Computed values

Calculations on the V_Zr defect in KCuZrSe3 (space group No. 63) (at the allowed chemical potentials that minimize its formation energy) with r2SCAN with HSE06 band edges yield a ΔE_f(q = 0) with the Fermi energy at the VBM of 1.60 eV, a ΔE_f(q = -3) with the Fermi energy at the VBM of 2.58 eV and a ΔE_f(q = -4) with the Fermi energy at the VBM of 2.67 eV.
With r2SCAN with HSE06 band edges, we obtain for the Ca_Ti defect in CaTi2O5 (space group No. 55) (4h position, fractional coordinates 0.12, 0.64, 0.5, optimal growth conditions for forming this defect) a ΔE_f(q = +1) with the Fermi energy at the VBM of 3.54 eV, a ΔE_f(q = 0) with the Fermi energy at the VBM of 4.66 eV, a ΔE_f(q = -1) with the Fermi energy at the VBM of 5.68 eV and a ΔE_f(q = -2) with the Fermi energy at the VBM of 7.09 eV.
With r2SCAN with HSE06 band edges, we obtain for interstitial H in alpha-ZnP2O6 (space group C2/c) (in the growth that favours it most) a ΔE_f(q = +1) with the Fermi energy at the VBM of -2.35 eV and a ΔE_f(q = -1) with the Fermi energy at the VBM of 7.10 eV.
With r2SCAN with HSE06 band edges, we obtain for the Li_Mg defect in Ag2MgGeS4 (space group No. 82) (at the allowed chemical potentials that minimize its formation energy) (remark: further charges may be stable) a ΔE_f(q = +1) with the Fermi energy at the VBM of 1.18 eV, a ΔE_f(q = 0) with the Fermi energy at the VBM of 0.69 eV and a ΔE_f(q = -1) with the Fermi energy at the VBM of 1.20 eV.
Calculations on the Mn_Cu defect in BaCuSF (space group No. 129) (at the allowed chemical potentials that minimize its formation energy) with r2SCAN with HSE06 band edges yield a ΔE_f(q = 0) with the Fermi energy at the VBM of 1.76 eV, a ΔE_f(q = -1) with the Fermi energy at the VBM of 4.21 eV and a ΔE_f(q = -2) with the Fermi energy at the VBM of 7.24 eV.
With r2SCAN with HSE06 band edges, we obtain for the Ag_i defect in Ag2O3 (space group No. 43) (atomic chemical potentials pinned by the products of host decomposition) a ΔE_f(q = +2) with the Fermi energy at the VBM of -1.35 eV.
Calculations on the F_S defect in MgAl2S4 (space group No. 166) (6c position, (x, y, z) = (0, 0, 0.3), growth chemical potentials minimizing the defect's E_form) with r2SCAN+rVV10 with HSE06 band edges yield a ΔE_f(q = +1) with the Fermi energy at the VBM of -1.13 eV and a ΔE_f(q = -1) with the Fermi energy at the VBM of 4.08 eV.
With r2SCAN with HSE06 band edges, we obtain for the Se_S defect in ordered CuInSe0.5S1.5 (space group No. 5) (4c position, (x, y, z) = (0.25, 0.74, 0.72), growth chemical potentials minimizing the defect's E_form) a ΔE_f(q = 0) with the Fermi energy at the VBM of 0.03 eV.